Calculated properties

Within r²SCAN, BaMgNbO₆Sr in F4̄3m, #216 is found to have a magnetisation of 0.088 T and a spin polarisation at Fermi level of -98 %. Zn2GaAl in Pmma was studied in GGA-PBEsol, where its bulk modulus equals 79 GPa. Within HSE12, ThCr2Si2-type Co₂Si₂Sr (+1% biaxial strain in the (001) plane) is found to have a lowest optical phonon at the zone centre (negative if imaginary) of 153.9 cm⁻¹. S on W's site in 2H-WS2 in P63/mmc (in the growth that favours it most) was studied in r2SCAN+rVV10 with HSE06 band edges, where its formation energy with Fermi level in mid gap equals 3.45 eV. AgTa₂Zn in Cmm2, #35 was studied in r²SCAN, where its states at Fermi level with spin-orbit coupling equals 0.58 per eV per atom. Within r2SCAN+rVV10, a CuIn₂PSe₂(100) slab in I4̄m2, #119 is found to have a surface semilocal ionisation energy of 4.84 eV and a surface semilocal electron affinity of 4.60 eV. GaRuY₄ in C2/c, #15 was studied in r²SCAN, where its states at the Fermi level equals 0.84 per eV per atom. CaMgIn4S8 in R3m (at 600 K) was studied in r²SCAN, where its lattice thermal conductivity equals 1.1 W/(m K), its isotopically pure lattice thermal conductivity equals 1.1 W/(m K), its lattice thermal conductivity in 100 nm grains equals 0.88 W/(m K), its lattice thermal diffusivity equals 0.62 mm²/s, its isochoric heat capacity equals 1.71 MJ/(m³ K) and its heat capacity weighted anharmonic linewidth percent of frequency equals 7.8. SeTe in C2/m, #12 (+2% biaxial strain in the (001) plane) was studied in r2SCAN+D3(BJ), where its calculated band gap equals 0.0 eV. Measurements on unstrained Se0.5Te0.5 (alloy, P3121) find an optical gap of 0.75 eV (approximate, nominal composition, optical absorption). Eu2MgSi2O7 in P-421m was studied in r²SCAN, where its mean Bader charge (Eu) equals 1.64 e, its mean Bader charge (Mg) equals 1.75 e, its mean Bader charge (Si) equals 3.30 e and its mean Bader charge (O) equals -1.66 e. Ba₂Ga₂Sn₂Sr in Immm, #71 was studied in r²SCAN, where its field gradient Vzz (Sn) equals -10.4 ×10²¹ V/m² and its field gradient's asymmetry (Sn) equals 0.76. Within PET-OMAD-S (machine-learned potential), Se₄VY in I4₁/amd, #141 is found to have an elastic constant C11 of 86.42 GPa, an elastic constant C12 of 21.19 GPa, an elastic constant C13 of 36.09 GPa, an elastic constant C33 of 96.02 GPa and an elastic constant C44 of 16.26 GPa.